DFT results

| Formula | Space group | Functional | Magnetic moment [μB per formula unit] |
|---|---|---|---|
| rhombohedral ZnV$_3$O$_7$ | No. 148 | r²SCAN | 0.00 |